DFT results

We ran DFT-HSE06 on MgSiO3 [P21] and found that its theoretical band gap is 6.3 eV. In experiments on MgSiO3 (enstatite, Pbca), the band gap is 8.8 eV (300 K, normal-incidence specular reflectance).